Computed values

- Al3Ir2 (space group P-3m1): DFT-r2SCAN bulk elastic modulus 186 GPa
- Ga2Ta3 (space group P4/mbm), p-type transport: HSE06 + SOC Seebeck coefficient (1e+18 cm⁻³ doping, 300 K) 8 μV K⁻¹, Seebeck coefficient (1e+19 cm⁻³ doping, 300 K) 8 μV K⁻¹, Seebeck coefficient (1e+20 cm⁻³ doping, 300 K) 8 μV K⁻¹, Seebeck coefficient (1e+21 cm⁻³ doping, 300 K) 7 μV K⁻¹
- orthorhombic barium germanate: DFT-r2SCAN (remark: signs depend on the cell's orientation) electrooptic constant r63 0.98 pm/V, electrooptic constant r52 0.48 pm/V, electrooptic constant r41 0.36 pm/V
- InSc2Zr (space group P4/mmm), +2% biaxial (001) strain at constant perpendicular cell length: DFT-HSE06 lowest optical phonon frequency at Γ (imaginary shown as negative) 106.6 1/cm
- CaPd2Sn (space group P6_3/mmc): DFT-r2SCAN minimum anti-site pair energy 1.33 eV
- Cd6LaSc (space group P4/mmm), +1.6% biaxial (001) strain at constant perpendicular cell length: DFT-r2SCAN average nearest-neighbor distance ⟨dNN⟩ 3.090 angstrom, minimum first-shell distance around La 3.234 angstrom, maximum distance from La to its first-shell neighbors 3.642 angstrom
- K2Sn(AsO4)2 (space group P-3): r²SCAN + SOC valence-band spin splitting 0.00 meV, coefficient α of the SOC-induced valence-band spin splitting 0.00 eV Å, CB spin splitting 0.00 meV, CB spin-splitting coefficient α 0.00 eV Å
- Ga4LiZn5 (space group R-3m): DFT-r2SCAN volumetric mass density 6.378 g/cm3, average nearest-neighbor distance ⟨dNN⟩ 2.699 angstrom, a-axis length 2.962 angstrom, lattice parameter c 62.96 angstrom, average distance from the Li site to its 12 nearest neighbors 2.857 angstrom